Computed values

* Y2.167Sc3.833WO12 in R-3, No. 148, random mixed crystal: r2SCAN ΔH_mix 14.0 meV per atom, regular solution parameter Ω 0.193 eV per shared site, density 5.33 g/cm3, volume in excess of the Vegard's law prediction 0.5 %
* Ga2PdMg6 in P-62m, No. 189: r2SCAN electric field gradient (EFG) V_zz at palladium nuclei 0.38 ×10²¹ V/m², asymmetry parameter of the electric field gradient at Pd 0.00, absolute value of eQV_zz/h at the palladium nucleus 6.10 MHz, highest-frequency Pd NQR line 1.83 MHz, electric field gradient (EFG) V_zz at gallium nuclei 7.90 ×10²¹ V/m², asymmetry parameter of the electric field gradient at Ga 0.00
* In(101)–Pd2Si(11−21) (Fe2P type) interface: r²SCAN+rVV10 (remark: this method failed its lab check) work of separation 1.94 J/m2, work of adhesion (limited to the metal's work of cohesion) 1.03 J/m2, contact angle 0 degrees
* AuY2O2 in I4/mmm, No. 139: r²SCAN+D3(BJ) E_form -2.88 eV/atom
* AlCuI2Cl2 in C2, No. 5: r²SCAN+rVV10 electric field gradient (EFG) V_zz at copper nuclei 1.05 ×10²¹ V/m², asymmetry parameter of the electric field gradient at Cu 0.86, absolute value of eQV_zz/h at the copper nucleus 5.56 MHz, highest-frequency Cu NQR line 3.10 MHz, electric field gradient (EFG) V_zz at aluminum nuclei -0.52 ×10²¹ V/m², asymmetry parameter of the electric field gradient at Al 0.04
* GaCuPdMg in F-43m, No. 216: revTPSS E_form -0.43 eV/atom
* SnIn4MnS8 in R3m, No. 160, for T = 300 K: r2SCAN median mean free path (MFP) of heat-conducting phonons 52 nm, median phonon group velocity (heat-carrying modes) 2.2 km/s, median heat-carrier lifetime 21 ps
* SnGaPd in F-43m, No. 216: HSE03 lowest zone-center optical phonon frequency (negative if imaginary) 127.9 cm^-1
* InPd4Sc5 in P4/mmm, No. 123: r2SCAN Sc 3d projected DOS at the Fermi level (states/eV per Sc atom) 0.71, Pd 4d projected DOS at the Fermi level (states/eV per Pd atom) 0.19, In 5s projected DOS at the Fermi level (states/eV per In atom) 0.028, In 5p projected DOS at the Fermi level (states/eV per In atom) 0.29
* Np3Cs4Si4O17 in C2/m, No. 12: r²SCAN+U electron occupation of the 5p subshell per cesium atom 5.9, occupied Cs 5p band center relative to the valence band maximum -7.55 eV, electron occupation of the 6d subshell per neptunium atom 1.5, occupied Np 6d band center relative to the valence band maximum -4.18 eV, electron occupation of the 5f subshell per neptunium atom 3.6, occupied Np 5f band center relative to the valence band maximum -1.59 eV
* PuI2F in R3m, No. 160: r²SCAN+rVV10 magnetic moment 1.25 μ_B/atom
* PtScCa in P4/nmm, No. 129: r2SCAN electric field gradient (EFG) V_zz at calcium nuclei -1.03 ×10²¹ V/m², asymmetry parameter of the electric field gradient at Ca 0.00, absolute value of eQV_zz/h at the calcium nucleus 1.01 MHz, highest-frequency Ca NQR line 0.217 MHz, electric field gradient (EFG) V_zz at scandium nuclei 1.10 ×10²¹ V/m², asymmetry parameter of the electric field gradient at Sc 0.00